DFT results

Calculations on AlGeBi (#139) with r²SCAN+rVV10 yield a ρ of 6.96 g/cm³, an energy above the lowest-energy combination of other phases of 219 meV per atom, an E$_{coh}$ per atom of 3.23 eV per atom and a D(E$_F$) of 0.49 per eV per atom.